First-principles data

formula & symmetry & system & method & remark & result \\
\hline
film of trigonal Si$_3$N$_4$(10$\bar{1}$0) on hexagonal AgCoO$_2$(10$\bar{1}$4) & - & - & r2SCAN+rVV10 & - & separation work 2.49 J/m²; minimum distance across the interface d$_{min}$ 1.64 Å; interface dipole potential step ΔV -0.0291 eV \\
Pt$_2$Te$_3$ & R$\bar{3}$m & temperature: 300 K & r2SCAN+rVV10 & - & median mean free path (MFP) of heat-conducting phonons 47 nm; thermal-conductivity-weighted median phonon group velocity 1.6 km s⁻¹; median phonon lifetime (heat-carrying modes) 23 ps \\
cubic lanthana & Ia$\bar{3}$ & n-type carriers & r2SCAN with spin–orbit coupling & - & thermoelectric power at 900 K and a carrier density of 1e+18 cm⁻³ -598 μV/K; thermoelectric power at 900 K and a carrier density of 1e+19 cm⁻³ -400 μV/K; thermoelectric power at 900 K and a carrier density of 1e+20 cm⁻³ -210 μV/K; thermoelectric power at 900 K and a carrier density of 1e+21 cm⁻³ -63 μV/K \\
RbTlPdF3Br & Pm & -1% biaxial strain in the (001) plane & r²SCAN & - & V/N 22.1 Å3/atom \\
C$_{12}$H$_8$MnN$_{10}$ & P$\bar{1}$ & - & HSE & - & theoretical minimum direct energy gap 3.14 eV \\
K$_2$MnRh$_2$S$_6$ & C2/m & - & r²SCAN & - & electron band mass 3.60 m_e \\
Sr2Au & I4/mcm & - & OFR2 & doubtful: it includes the strain energy of another functional's geometry & formation energy from the elements -0.49 eV/atom \\
V$_2$NiB$_2$ & P4/mbm & - & r²SCAN & - & Fermi-level density of states 0.71 per eV per atom \\
Ba3CaGe2O6 & P-3m1 & - & r2SCAN shifted to the HSE06 gap & - & n$_o$(589 nm) 2.15; n (E ∥ c, λ = 589 nm) 2.06 \\
WMoSe$_2$S$_2$ & P$\bar{6}$m2 & vacant selenium site (Va$_{Se}$) & r2SCAN+rVV10 with HSE06 band edges & - & number of unpaired electrons per defect of charge 0 0.00; number of unpaired electrons per defect of charge -1 1 \\
La2RhCu4Ga3 & P-4m2 & - & r²SCAN & - & Fermi-level density of states 0.59 per eV per atom \\
BaCa$_2$MgZn$_4$ & R$\bar{3}$m & - & r²SCAN & - & Fermi-level DOS projected onto Ba 5d orbitals (per eV per Ba atom) 1.47; Fermi-level DOS projected onto Ca 3d orbitals (per eV per Ca atom) 0.88; Fermi-level DOS projected onto Zn 3d orbitals (per eV per Zn atom) 0.005 \\
Ti$_4$BBi$_2$ & I4/m & - & r²SCAN & - & electric field gradient (EFG) V$_{zz}$ at boron nuclei 0.32 ×10²¹ V/m²; boron electric field gradient (EFG) asymmetry parameter 0.15; absolute value of eQV_zz/h at the boron nucleus 0.316 MHz; highest B NQR frequency 0.159 MHz; electric field gradient (EFG) V$_{zz}$ at bismuth nuclei -19.0 ×10²¹ V/m²; bismuth electric field gradient (EFG) asymmetry parameter 0.51 \\
V$_3$O$_5$F & P2$_1$ & - & HSE & - & magnitude of the largest V magnetic moment within atomic spheres 1.50 μB \\
YCrO$_4$ (yttrium chromate(V)) & I4$_1$/a & - & r2SCAN+U shifted to the HSE06 gap & - & n$_o$(589 nm) 2.35; n (E ∥ c, λ = 589 nm) 2.22 \\
TmMn$_{12}$ & I$\bar{4}$m2 & Si at infinite dilution & r²SCAN & it replaces Mn & solution energy at the solubility limit 0.79 eV; volume difference relative to the pure host -6.9 Å³ per solute atom \\
AgCuSiTe$_3$ & Cc & temperature: 600, bands: hse06, carriers: holes, doping: 19 & perturbation theory (r2SCAN) & - & optical dielectric constant (AMSET input) 13.1 \\
NbMnSi & P$\bar{6}$2m & (11$\bar{2}$1)-oriented surface & r²SCAN & - & surface formation energy 2.23 J/m² \\
film of orthorhombic BaTiO$_3$(100) on hexagonal WSe$_2$(0001), coincidence cell 2 & - & - & r2SCAN+rVV10 & - & separation work 0.455 J/m²; minimum distance across the interface d$_{min}$ 2.95 Å; interface dipole potential step ΔV 0.358 eV \\
K$_2$TiF$_6$ (potassium fluorotitanate) & P$\bar{3}$m1 & - & HSE & - & theoretical energy band gap 7.15 eV \\
cubic perovskite lead metagermanate & - & - & r²SCAN & - & mean net atomic charge of Pb from Bader analysis 1.46 e; mean net atomic charge of Ge from Bader analysis 2.55 e; mean net atomic charge of O from Bader analysis -1.34 e \\
KNaMoBr$_6$ & P$\bar{3}$1c & - & r2SCAN+U+rVV10 & - & shortest Mo–Br bond length 2.56 Å; shortest Na–Br bond length 2.92 Å; shortest K–Br bond length 3.19 Å \\
LuSbTe3 & R-3m & temperature: 600, bands: hse06, carriers: holes, doping: 19 & AMSET without the carriers' screening of phonons (r2SCAN's bands fitted to HSE06's, with spin-orbit coupling) & - & AMSET hole drift mobility at T = 600 K 8 cm²/(V s); hole mobility μ$_h$ at 600 K along the second-highest-mobility axis (AMSET) 11 cm²/(V s); ratio of POP to total scattering rate for holes in the pristine crystal at T = 600 K 90 %; polar optical phonon scattering rate of holes in the pure crystal at 600 K 214.0 per ps; AMSET carrier mobility at a p-type doping level of 10¹⁹ cm⁻³ and T = 600 K 8 cm²/(V s); electrical conductivity σ computed with AMSET for 10¹⁹ cm⁻³ hole doping at 600 K 13 S/cm \\
Y$_2$Cu$_2$O$_5$ & Pnma & neutral vacant oxygen site (Va$_{O}$), Wyckoff 4c, x = 0.25, y = 0.25, z = 0.12, oxygen-rich & r²SCAN & - & energy of formation with atoms fixed at their unrelaxed positions 2.21 eV; change in total magnetization 2 μB \\